r2SCAN+rVV10 with HSE06 band edges run on TeSe5 [C2, no. 5], I incorporated on the Se sublattice (ISe), Wyckoff position 4c at (0.11, 0.61, 0.34) finished: transition level above valence band (+1/0) = 0.85 eV, transition level below conduction band (+1/0) = 0.53 eV, transition level above valence band (0/-1) = 0.92 eV, transition level below conduction band (0/-1) = 0.46 eV, transition level above valence band (-1/-3) = 1.21 eV, transition level below conduction band (-1/-3) = 0.17 eV
DFT-HSE06 run on CsVO2(SeO3) [P2_1, no. 4], (001) surface plane, O-terminated, with Se and Cs beneath, from the bulk band edges finished: surface electron affinity = 2.57 eV
DFT-r2SCAN run on RhPt2B [Cm, no. 8] finished: absorption of a small sphere in water (400 to 700 nm) = 18 μm²/μm³, absorption of a small sphere in water (700 to 1350 nm) = 3.5 μm²/μm³
r2SCAN+U+rVV10 run on NaTlMn2I8 [P-3, no. 147] finished: energy of formation = -0.62 eV/atom
DFT-r2SCAN run on pseudowollastonite-type SrGeO3 [C2/c], Sr 3d core level, reference: strontium, in space group 225 finished: binding energy from the valence band top = 130.95 eV, binding energy shift = -3.25 eV, initial state part of the shift = -5.39 eV, screening part of the shift = 2.14 eV
DFT-r2SCAN run on Hf2TaZn [P4/mmm, no. 123] finished: shear modulus = 43.4 GPa, Young's modulus = 117 GPa, Poisson ratio = 0.35, density = 13.1 g/cm³, hydrostatic bulk modulus = 132 GPa, universal anisotropy index = 5.3
DFT-r2SCAN run on HfRh5Ga4 [P4/mmm, no. 123] finished: unscreened plasma energy of free electrons = 4.28 eV, least unscreened plasma energy over polarisations = 3.93 eV, lowest plasmon = 20.00 eV, sunlight absorbed by an opaque piece = 46 %, daylight through a 10 nm film = 26 %, width of hyperbolic range = 0.00 eV
r2SCAN + SOC run on Sr2Cu2S3 [C2/m, no. 12], conduction electrons (remark: The undoped crystal's own electrons and holes change the coefficient by 10 μV/K or more up to 10¹⁸ per cm³ at 900 K, and the second set's often at heavier doping and lower temperature too. Those values hang on the gap, and on giving electrons and holes the same relaxation time. r2SCAN usually makes a gap too narrow. HSE06 gives these bands a gap of 1.84 eV) finished: Seebeck coefficient at 600 K (doping 1e+18 per cm³) = -564 μV/K, Seebeck coefficient at 600 K (doping 1e+19 per cm³) = -368 μV/K, Seebeck coefficient at 600 K (doping 1e+20 per cm³) = -182 μV/K, Seebeck coefficient at 600 K (doping 1e+21 per cm³) = -46 μV/K
DFT-r2SCAN run on Y8Ge5S [I-4], neutral Ge vacancy (site 1 of 2), 28-atom cell, from the pure elements finished: defect formation energy = 3.12 eV
DFT-r2SCAN run on Ta2Si [I4/mcm, no. 140] finished: net moment = 0.00 μB/atom
r2SCAN with HSE06 band edges run on tetragonal YOF [P4/nmm], S on F's site, in the growth that favours it most finished: formation energy with Fermi level at valence band top (charge 0) = 2.87 eV, formation energy with Fermi level at valence band top (charge -1) = 4.60 eV
r2SCAN+rVV10 run on C24H22N4O6 [P-1] finished: gap slope with pressure = -42.6 meV/GPa, computed gap slope with log volume = 0.55 eV, computed least direct gap slope with log volume = 0.43 eV, hydrostatic bulk modulus = 12.8 GPa
AM05 run on D024 TiNi3 finished: isotropic shear modulus = 111 GPa, isotropic Young's modulus = 284 GPa, isotropic Poisson's ratio = 0.280, elastic constant C11 = 375 GPa, elastic constant C12 = 146 GPa, elastic constant C13 = 121 GPa
PBEsol+DMFT run on TiNiSi-type MnCoGe finished: largest lasting moment of a d shell in the paramagnet = 2.972 μB, largest instantaneous moment of a d shell = 3.253 μB
DFT-r2SCAN run on a-SiO2/largely crystalline HfO2 with a mixed PO_x–LaO_x layer (75% P, 25% La) (remark: a learned potential made the glass) finished: threshold shift = -0.510 V, added thickness = 3.658 Å, energy per cation from its crystalline oxide = -0.978 eV
DFT-r2SCAN run on ScMnSb2 [P4/nmm] finished: energy of formation = -0.56 eV/atom
r2SCAN+rVV10 with dielectric-dependent hybrid r2SCAN band edges run on I-42d CdGeAs2(110) on P-4m2 AlInAs2(112) [zincblende (110)], fit 3 (remark: not checked against measurements) finished: valence offset (film less substrate) = 0.27 eV, conduction offset (film less substrate) = -0.86 eV
HSE06 + SOC run on ThGeTe [I4/mmm, no. 139], hole transport finished: Seebeck coefficient at 600 K (doping 1e+18 per cm³) = -10 μV/K, Seebeck coefficient at 600 K (doping 1e+21 per cm³) = 52 μV/K
DFT-r2SCAN run on Zr3Ni4Bi2Sb2 [I-42m], at 300 K finished: lattice thermal conductivity within one 100 nm grain (a) = 3.7 W/(m K), lattice thermal conductivity within one 100 nm grain (b) = 3.7 W/(m K), lattice thermal conductivity within one 100 nm grain (c) = 3.0 W/(m K)
DFT-r2SCAN run on ZnTiO3 [P-1, no. 2] finished: gap slope with pressure = -9.8 meV/GPa, computed gap slope with log volume = 0.56 eV, computed least direct gap slope with log volume = 0.40 eV, hydrostatic bulk modulus = 56.9 GPa
r2SCAN+U run on Cu3MgMn4O12 [Im-3] finished: net moment = 0.45 μB/atom
r2SCAN+U run on Na2InCrO4 [P2/m, no. 10] finished: Neel temperature = 17 K, mean field temperature = 43 K, Curie Weiss temperature = 23 K, magnon bandwidth = 14 meV, fastest magnon speed = 1.4 km/s, slowest magnon speed = 0.16 km/s
DFT-r2SCAN run on Ba2La4Ti5O18 [R3m, no. 160] finished: energy above hull = 54 meV/atom, cohesive energy = 6.77 eV/atom, density = 6.24 g/cm³
DFT-PBEsol run on WTi3N4 [P3m1, no. 156] finished: elastic constant C33 = 365.9 GPa, elastic constant C44 = 16.07 GPa, Poisson's ratio (Hill average) = 0.431, longitudinal speed of sound in a polycrystal = 6.367 km/s, transverse speed of sound in a polycrystal = 2.219 km/s, elastic Debye temperature = 330.0 K
DFT-r2SCAN run on Yb2Pd3Ga9 [C2/c, no. 15] finished: reflectance (450 nm) = 64 %, reflectance (550 nm) = 64 %, reflectance (633 nm) = 62 %, reflectance (650 nm) = 62 %
DFT-r2SCAN run on LiBiSeS [R3m, no. 160] finished: field gradient Vzz (Li) = 0.023 ×10²¹ V/m², field gradient's asymmetry (Li) = 0.00, quadrupole coupling size (Li) = 0.022 MHz, highest NQR line (Li) = 0.011 MHz, field gradient Vzz (Bi) = 3.37 ×10²¹ V/m², field gradient's asymmetry (Bi) = 0.00
HSE06 + SOC run on chalcopyrite-ordered InGaAs2 finished: undoped carriers of each sign (600 K) = 2.3e+15 per cm³, undoped carriers of each sign (900 K) = 6.6e+16 per cm³
r2SCAN+rVV10 run on Pnma SnS(100) covered by P-3m1 Mg3Sb2(0001) finished: work of separation = 0.62 J/m², shortest distance across = 2.60 Å, interface dipole = -0.24 eV
DFT-r2SCAN run on Zr6AgAl [I4/mmm, no. 139] finished: volume = 21.8 Å³/atom
DFT-r2SCAN run on SmBS3 [Pna2_1, no. 33], (110) surface plane, B-terminated, with 2 S beneath finished: outer atoms move out from slab middle (B) = -0.04 Å
r2SCAN+rVV10 run on Fr3Ca2Cl7 [I4/mmm, no. 139] finished: energy above hull = 3 meV/atom, density = 4.07 g/cm³, formation energy with spin-orbit coupling = -2.601 eV/atom
DFT-HSE06 run on YAgZn2 [Fm-3m, no. 225] finished: computed band gap = 0.00 eV